DFT results

With HSEsol, we obtain for Mo₃Co (space group Cmmm, #65) a mean density of states in a window of roughly ±0.2 eV centred on EF of 0.467 states/eV per atom and a mean Fermi velocity ⟨vF⟩ of 6.340 10⁵ m/s.